DFT results

Sr3Zr2O7 (I4/mmm), (100) surface, ending in Sr3Zr2O7 over Sr3Zr2O7, from the bulk band edges by HSE06 -> surface ionization potential 5.21 eV
Mg2V2O7 (P-1), (01-1) surface, ending in O over O, from the bulk band edges by r²SCAN -> surface ionization potential 8.59 eV
rhombohedral ordered BaSe$_{0.5}$S$_{0.5}$(21$\bar{3}$4) surface (R$\bar{3}$m), Ba$_{2}$SeS termination above Ba$_{2}$SeS, from the bulk band edges by HSE06 -> surface ionization potential 4.92 eV
cubic Sr$_{3}$NF$_{3}$(2 1 0) surface (Pm$\bar{3}$m), F (out of SrF$_{2}$) termination above SrF (out of Sr$_{2}$NF) and SrF$_{2}$, from the bulk band edges by r²SCAN -> surface ionization potential 3.03 eV
Be3SiP2Se2 (P-4m2), (114) surface by r²SCAN -> surface ionization potential 5.97 eV
mawsonite (Cu$_{6}$Fe$_{2}$SnS$_{8}$), (1 0 0) facet, Cu$_{2}$S$_{2}$ termination above CuFe$_{2}$S$_{2}$, from the bulk band edges by r²SCAN -> surface ionization potential 5.78 eV
4H-germanium(0001) surface (P6$_{3}$/mmc), Ge termination above Ge, pattern: 2 of 2 that end so, from the bulk band edges by HSE06 -> surface ionization potential 4.83 eV; vs expt.: Ge (Fd-3m): surface ionisation energy 4.74 eV (single crystal, cleaved surface after annealing at 450 K, p-type sample, photoelectric threshold)
monoclinic Li$_{3}$Ba$_{2}$TaN$_{4}$(0 0 1) surface (C2/c), Li termination above BaN, from the bulk band edges by r²SCAN -> surface ionization potential 3.03 eV
monoclinic BiCuMo$_{2}$O$_{8}$(1 1 $\bar{1}$) surface (C2/m) by r2SCAN+rVV10 -> surface ionization potential 6.54 eV
lithium hafnium manganese hydride (LiHfMnH6) (F-43m), (1 1 0) surface, without spin polarization by r²SCAN -> surface ionization potential 4.29 eV
triclinic BaCoS$_{2}$(0 1 0) surface (P$\bar{1}$), S termination above Ba, from the bulk band edges by r²SCAN -> surface ionization potential 3.78 eV
monoclinic zinc molybdenum oxide(1 1 0) surface (P2/c), 3.6 Å film by HSE06 -> surface ionization potential 8.71 eV
monoclinic In$_{3}$SbS$_{6}$(2 0 1) surface (P2$_{1}$/m) by r2SCAN+rVV10 -> surface ionization potential 6.27 eV
MgSn5Te6 (C2/m), (10-1) surface, ending in Te over MgSn5Te4, from the bulk band edges by HSE06 -> surface ionization potential 4.05 eV
K3Cd2SbO6 (C2/m), (10-1) surface by r²SCAN -> surface ionization potential 4.15 eV
Ni3Sb4O6F6 (I-43m), (100) surface, ending in half a plane of O2F2 over 2 Sb, from the bulk band edges by HSE06 -> surface ionization potential 7.68 eV